DyFe2Si2 in I4/mmm by r²SCAN -> elastic constant (C11) 194 GPa, elastic constant (C12) 113 GPa, elastic constant (C13) 83.0 GPa, elastic constant (C33) 250 GPa, elastic constant (C44) 78.6 GPa, elastic constant (C66) 103 GPa
NaYMgWO6 in P21 by r²SCAN -> elastic constant (C44) 81.5 GPa, elastic constant (C55) 80.0 GPa, elastic constant (C66) 79.3 GPa, elastic constant (C15) 3.7 GPa, elastic constant (C25) -1.2 GPa, elastic constant (C35) 7.4 GPa
AuVO4 in Cc by r2SCAN+rVV10 -> elastic constant (C11) 200 GPa, elastic constant (C12) 14.2 GPa, elastic constant (C13) 24.3 GPa, elastic constant (C22) 28.3 GPa, elastic constant (C23) 18.9 GPa, elastic constant (C33) 24.8 GPa
Cu2Mn3Ti(PO4)6 in P1 by r2SCAN+U -> elastic constant (C45) 12.9 GPa, elastic constant (C46) -0.4 GPa, elastic constant (C56) -4.0 GPa
C6H4Br2S in P21/c by r2SCAN+rVV10 -> elastic constant (C11) 28.1 GPa, elastic constant (C12) 5.9 GPa, elastic constant (C13) 5.6 GPa, elastic constant (C22) 17.7 GPa, elastic constant (C23) 7.5 GPa, elastic constant (C33) 18.0 GPa
LaFe2P2 in I4/mmm by r²SCAN -> elastic constant (C11) 191 GPa, elastic constant (C12) 55.2 GPa, elastic constant (C13) 67.2 GPa, elastic constant (C33) 119 GPa, elastic constant (C44) 53.4 GPa, elastic constant (C66) 78.7 GPa
Er3CuGeS7 in P63 by r²SCAN -> elastic constant (C11) 134 GPa, elastic constant (C12) 43.4 GPa, elastic constant (C13) 55.1 GPa, elastic constant (C33) 68.0 GPa, elastic constant (C44) 40.8 GPa
C14H18Br2I2N2 in P-1 by r2SCAN+rVV10 -> elastic constant (C44) 10.2 GPa, elastic constant (C55) 3.1 GPa, elastic constant (C66) 6.4 GPa, elastic constant (C14) -1.4 GPa, elastic constant (C15) -1.6 GPa, elastic constant (C16) 0.8 GPa
Rh2TiAl in I4/mmm by r²SCAN -> elastic constant (C11) 318 GPa, elastic constant (C12) 157 GPa, elastic constant (C13) 173 GPa, elastic constant (C33) 294 GPa, elastic constant (C44) 111 GPa, elastic constant (C66) 155 GPa
Tl6TeO12 in R-3 by r²SCAN -> elastic constant (C11) 201 GPa, elastic constant (C12) 118 GPa, elastic constant (C13) 105 GPa, elastic constant (C33) 178 GPa, elastic constant (C44) 50.0 GPa, elastic constant (C14) -10.1 GPa
TiWO4 in P2/m by r2SCAN+U -> elastic constant (C46) 2.2 GPa
La5Ga2Si in I4/mcm by r²SCAN -> elastic constant (C11) 81.2 GPa, elastic constant (C12) 23.5 GPa, elastic constant (C13) 42.5 GPa, elastic constant (C33) 52.8 GPa, elastic constant (C44) 28.3 GPa, elastic constant (C66) 27.4 GPa
NH4AuBr3 in Pmc21 by r2SCAN+rVV10 -> elastic constant (C11) 81.2 GPa, elastic constant (C12) 11.4 GPa, elastic constant (C13) 13.7 GPa, elastic constant (C22) 22.3 GPa, elastic constant (C23) 16.5 GPa, elastic constant (C33) 27.8 GPa
C22H23ClN2O3 in P1 by r2SCAN+rVV10 -> elastic constant (C44) 11.1 GPa, elastic constant (C55) 7.3 GPa, elastic constant (C66) 4.4 GPa, elastic constant (C14) -1.1 GPa, elastic constant (C15) 0.8 GPa, elastic constant (C16) 0.0 GPa
Hf4ZnP in I422 by r²SCAN -> elastic constant (C11) 220 GPa, elastic constant (C12) 103 GPa, elastic constant (C13) 86.6 GPa, elastic constant (C33) 247 GPa, elastic constant (C44) 101 GPa, elastic constant (C66) 80.9 GPa
Zr2NiRh in P21/m by r²SCAN -> elastic constant (C44) 61.2 GPa, elastic constant (C55) 24.3 GPa, elastic constant (C66) 56.7 GPa, elastic constant (C15) 8.0 GPa, elastic constant (C25) 3.8 GPa, elastic constant (C35) 1.2 GPa